DFT results

Formula  Space group  Theory  Drude plasma frequency [eV]  vF,rms [×10⁵ m/s]  Interconnect figure of merit ρλ [×10⁻¹⁶ Ω m²]  Minimum plasma energy ħω_p [eV]  ħω_p (max) [eV]  Electrical resistivity times electron mean free path (ρ·λ) for transport along the best axis [×10⁻¹⁶ Ω m²]
La3Cu4P4  Immm, no. 71  r2SCAN  2.62  3.26  26.3  2.28  2.96  19.6